- Ag₂GaBTe₂Se₂ (C2): HSE06 (remark: doubtful: it includes the strain energy of another functional's geometry) energy of mixing from Ag2GaBSe4 and Ag2GaBTe4 in the I-4 structure 11.20 meV/atom